Calculated properties

r2SCAN meta-GGA run on Sr2HoNbO6 in P21/c, at 600 K finished: percentage ratio of third-order to harmonic forces under classical thermal sampling = 21, 4ph percentage of the scattering rate of heat-carrying modes = 19, Wigner coherence term as a percentage of total κL = 38
r2SCAN meta-GGA run on La2ZnO2 in I4/mmm finished: dNN(La–O) = 2.39 angstrom, dNN(La–Zn) = 3.55 angstrom
HSE06 + spin-orbit coupling run on CdTe0.9375S0.0625–CdTe0.8125S0.1875 heterointerface, strained to CdTe (001) finished: CBO (second layer − the first layer) = -0.107 eV, VBO (first layer − the second layer) = 0.046 eV, theoretical bandgap of the first layer = 1.172 eV, theoretical bandgap of the second layer = 1.111 eV
r2SCAN meta-GGA run on LiPd2Au5 in I4/mmm finished: perceptual lightness L* = 83, colour parameter a* = 0.00, CIE 1976 b* coordinate = 7, C*ab = 7
r2SCAN+rVV10 run on KTl3Pu2Se6 in C2/m finished: E above hull = 49 meV atom⁻¹, energy of cohesion = 3.79 eV/atom, ρ = 7.42 g cm⁻³, formation energy with SOC = -1.133 eV/atom
r2SCAN+rVV10 run on Sr3Hg3Bi4 in I-43d finished: ρ = 9.10 g cm⁻³, formation energy ΔEcp relative to the most competing phases = -7 meV atom⁻¹, energy of cohesion = 2.46 eV/atom
r2SCAN meta-GGA run on Mg6PdIn2 in P-62m finished: partial DOS of Pd 4d states at EF per eV and Pd atom = 0.099, partial DOS of In 5s states at EF per eV and In atom = 0.068, partial DOS of In 5p states at EF per eV and In atom = 0.73
HSE06 hybrid DFT run on Co2P3O10 in P-1 finished: largest unsigned sphere-projected magnetic moment among cobalt sites = 3.01 Bohr magnetons, largest unsigned sphere-projected magnetic moment among oxygen sites = 0.16 Bohr magnetons
r2SCAN+rVV10 with HSE06 band edges run on Al2SiTe in I-42d, Ce on Al's site finished: (2+/+) charge transition level above the VBM = 0.22 eV, (2+/+) charge transition level below the CBM = 1.36 eV, (+/0) charge transition level above the VBM = 0.56 eV, (+/0) charge transition level below the CBM = 1.02 eV
r2SCAN+rVV10 run on BiSc5Te4 in Immm finished: plasma energy ħω_p = 4.27 eV, rms band velocity at the Fermi level = 5.21 ×10⁵ m/s, figure of merit ρ0λ = 14.7 ×10⁻¹⁶ Ω m², plasma frequency along the direction where it is lowest = 3.92 eV, Drude plasma energy (maximum over directions) = 4.67 eV, figure of merit ρλ along the optimal transport axis = 12.6 ×10⁻¹⁶ Ω m²
r2SCAN meta-GGA run on Ca2Pt2Au in C2/c finished: electric field gradient (EFG) Vzz at calcium nuclei = 1.90 ×10²¹ V/m², electric field gradient asymmetry η at the calcium nucleus = 0.60, absolute value of the nuclear quadrupole coupling constant of calcium = 1.88 MHz, highest Ca NQR frequency = 0.387 MHz
r2SCAN meta-GGA run on La3Re2O10 in C2/m finished: dNN(Re–O) = 1.87 angstrom, dNN(La–O) = 2.39 angstrom
HSE06 hybrid DFT run on CaV4O11 in Cmcm finished: theoretical minimum direct energy gap = 3.82 eV
G0W0 from r2SCAN run on Ni9V2O12 in C2/m, start: r²SCAN finished: r2SCAN+G0W0 band gap = 1.71 eV, CBM exchange splitting ΔEex (G₀W₀/r²SCAN) = 0.07 eV, energy separation between the spin-up and spin-down valence band maxima in single-shot GW starting from r2SCAN = 0.06 eV
r2SCAN meta-GGA run on Ta4CoRh in P4/mcc finished: shortest Co–Co distance = 2.53 angstrom, shortest Rh–Rh distance = 2.53 angstrom, dNN(Ta–Co) = 2.59 angstrom
r2SCAN meta-GGA run on Chevrel phase MgMo6S8 finished: spectral reflectance R(λ) at 450 nm = 39 %, spectral reflectance R(λ) at 550 nm = 46 %, spectral reflectance R(λ) at 633 nm = 46 %, spectral reflectance R(λ) at 650 nm = 46 %